Ti2PtNiSi2 in Pmn2_1
functional: SevenNet-l3i5 (machine-learned potential)
conventional cell volume: 170.4 Å³
number of formula units Z: 2

Ta5VPd2 in P-4m2
functional: MACE-MPA-0 (machine-learned potential)
conventional cell volume: 133.2 Å³
number of formula units Z: 1

Zn3ScS4 in Cmmm
functional: PET-OMat-S (machine-learned potential)
conventional cell volume (Z = 2): 280.7 Å³

Mg2Co2Si in P4/mbm
functional: SevenNet-l3i5 (machine-learned potential)
conventional cell volume: 143.4 Å³
number of formula units Z: 2

Ba3WN4 in Pnma
functional: r2SCAN
conventional cell volume: 636.2 Å³
number of atoms in the cell: 32

TaVCN in P6_3mc
functional: AM05
conventional cell volume (8 atoms): 79.16 Å³

Cd2Zn3S3Se2 in R3m
functional: HSE06
conventional cell volume (hexagonal axes): 700.2 Å³
number of atoms in the cell: 30

Pr3Ga3Ge2O10S3 in P-62c
functional: PBE
conventional cell volume (42 atoms): 672.8 Å³